First-principles data

Al1 Ga2 Y6 (P-62m, #189) by r2SCAN => energy above hull 42 meV/atom, cohesive energy 4.22 eV/atom, states at Fermi level 0.57 per eV per atom, unenhanced Sommerfeld coefficient 12.15 mJ/(mol K²), density 4.76 g/cm³
amorphous 58.3HfO2-27.4SiO2-10.9Y2O3-3.4La2O3 (mol%) by r²SCAN+rVV10 (remark: a learned potential made the glass) => vibrational entropy at 300 K 2.32 k_B per atom, zero-point energy 74.2 meV/atom
Au1 Ge4 Rh2 (R-3m, #166) by r2SCAN => energy above hull 93 meV/atom, cohesive energy 4.49 eV/atom, states at Fermi level 0.41 per eV per atom, unenhanced Sommerfeld coefficient 6.72 mJ/(mol K²), density 9.52 g/cm³, formation energy with spin-orbit coupling -0.235 eV/atom
Cu1 Ni3 O4 (I4/mcm, #140) by r²SCAN, harmonic, at constant volume => harmonic heat capacity at 298 K by r2SCAN 164.0 J/(mol K)
Mo1 Pd2 (Immm, #71) by r2SCAN => energy above hull 0.0 meV/atom, cohesive energy 4.69 eV/atom, states at Fermi level 0.67 per eV per atom, unenhanced Sommerfeld coefficient 4.74 mJ/(mol K²), density 11.55 g/cm³
ZrCo2Ga Heusler alloy by PBEsol+DMFT => electronic heat capacity coefficient γ 24.316 mJ/(mol K²)
Cs2LiAsO4 (Cmc21) by r2SCAN => vibrational entropy (50 K) 38.4 J/(mol K), vibrational entropy (100 K) 91.2 J/(mol K), vibrational entropy (200 K) 169.6 J/(mol K), vibrational entropy (298 K) 228.8 J/(mol K), vibrational entropy (600 K) 350.4 J/(mol K), vibrational entropy (1000 K) 448.0 J/(mol K)
Al1 B2 Ga1 N4 (Pm, #6) by PBEsol => lowest optical phonon at the zone centre (negative if imaginary) 200.7 cm⁻¹, mean electronic relative permittivity 5.143, mean linear thermal expansion coefficient at 300 K 3.483 10⁻⁶/K, mean Grüneisen parameter at 300 K 1.025, heat capacity at constant pressure at 300 K 106.64 J/(mol K), entropy at 298.15 K 68.408 J/(mol K)